We ran r2SCAN+SOC on rhombohedral InTe (indium monotelluride) (R-3m) (remark: The undoped crystal's own electrons and holes change the coefficient by 10 μV/K or more up to 10¹⁸ per cm³ at 600 K and up to 10¹⁹ at 900 K, and the second set's often at heavier doping and lower temperature too. Those values hang on the gap, and on giving electrons and holes the same relaxation time. r2SCAN usually makes a gap too narrow. HSE06 gives these bands a gap of 0.84 eV) and found that its undoped electrical conductivity over relaxation time at 300 K is 4.7e-05 ×10¹⁸ per Ω m s, its undoped electrical conductivity over relaxation time at 600 K is 0.025 ×10¹⁸ per Ω m s and its undoped electrical conductivity over relaxation time at 900 K is 0.26 ×10¹⁸ per Ω m s. When monoclinic PdAu₃Zn₆ (P2₁/m) is calculated with DFT-r2SCAN, the Drude plasma frequency is 6.89 eV, the r.m.s. Fermi speed is 10.4 ×10⁵ m/s, the ρ0λ product is 11.4 ×10⁻¹⁶ Ω m², the smallest principal plasma frequency is 5.56 eV, the largest principal plasma frequency is 8.19 eV and the ρ0λ along the best axis is 8.39 ×10⁻¹⁶ Ω m². When tetragonal NbRh (P4/mmm) is calculated with optB88-vdW (remark: without LO-TO splitting), the maximum zone-center phonon frequency (no LO-TO splitting) is 214 1/cm. We ran DFT-r2SCAN on tetragonal Y₃HfIr₄ (P4/mmm) and found that its G is 48.9 GPa, its E-modulus is 133 GPa, its Poisson's ratio (μ) is 0.36, its mass per unit volume is 13.1 g cm⁻³, its bulk modulus under hydrostatic loading is 154 GPa and its elastic anisotropy index Aᵁ is 0.35. When tetragonal AgAu (P4/nmm) is calculated with LAK (remark: doubtful), the average Fermi velocity is 11.49 10⁵ m/s. When magnesium on the indium site in triclinic ordered In₀.₂₅Ga₁.₇₅O₃ (P-1) is calculated with r2SCAN with HSE06 band edges (remark: further charges may be stable), the unpaired-spin count for q = 0 is 1 and the unpaired-spin count for q = -1 is 0.00. When monoclinic Rb₂NaUCl₈ (P2/m) is calculated with r2SCAN+U, the net magnetization is 0.08 μB per atom. When Fe in dilute solid solution in cubic MnCu₃ (Pm-3m) is calculated with DFT-r2SCAN (remark: it replaces Cu; with a chemical potential of 0.0 eV for the replaced atom), the solution enthalpy referenced to the pure solute element is 0.37 eV. When orthorhombic Ca₅Ge₂P₆ (Pbam) is calculated with DFT-r2SCAN, the mean phonon frequency ⟨ω⟩ for Ca atoms is 173 1/cm, the mean phonon frequency ⟨ω⟩ for Ge atoms is 174 1/cm and the mean phonon frequency ⟨ω⟩ for P atoms is 238 1/cm. When interstitial As in stibioclaudetite (SbAsO3) (P21/c) is calculated with DFT-HSE06 (remark: further charges may be stable), the trap level Et − Ev (3+/+) is 1.83 eV, the trap depth Ec − Et (3+/+) is 2.67 eV, the trap level Et − Ev (+/0) is 1.99 eV, the trap depth Ec − Et (+/0) is 2.51 eV, the trap level Et − Ev (0/-) is 2.93 eV and the trap depth Ec − Et (0/-) is 1.56 eV. When monoclinic ordered Sc₃SiTe₁.₅Se₀.₅ (C2/m) is calculated with DFT-r2SCAN, the mean interband ε″ (800–2500 nm) is 8.1. We ran DFT-PBEsol on monoclinic ordered Sc₀.₂₅In₀.₂₅Al₀.₅N (C2/m) (at a pressure of 6 GPa) and found that its mean atomic volume is 9.8 Å3/atom. We ran r2SCAN with HSE06 band edges on carbon on the oxygen site in epsilon-bismuth oxide (8e site (0.13, 0.06, 0.83)) (remark: further charges may be stable) and found that its zero-phonon line for hole capture in charge state -2 is 2.17 eV, its reorganization energy for hole capture by the q = -2 defect is 0.66 eV, its mean phonon energy of the q → q + 1 hole-capture transition with q = -2 is 38 meV, its HR factor S, lower limit (h⁺ capture, charge state -2) is 17.6, its classical barrier for nonradiative hole capture in charge state -2 is 0.86 eV and its Eem (radiative h⁺ capture, initial charge -2) is 1.51 eV. We ran r2SCAN+rVV10 on amorphous Si59N36B5 at 2.596 g/cm³ (remark: a learned potential made the glass; this method failed its lab check; its conductivities tend to be low) and found that its Allen-Feldman thermal conductivity at 300 K is 0.914 W/(m·K) and its thermal diffusivity at 300 K is 0.488 mm²/s. When trigonal VPtS₃Te (P3m1) is calculated with r2SCAN+rVV10, the mean atomic volume is 21.0 Å3/atom. We ran DFT-HSE06 on cubic Fr₂CuAsI₆ (Fm-3m) and found that its theoretical energy gap is 0.52 eV.